With r2SCAN+rVV10, we obtain for Al1 Ni1 Sb1 (space group F-43m) a volume of the conventional unit cell of 205.0 Å³ and a number of atoms in the cell of 12.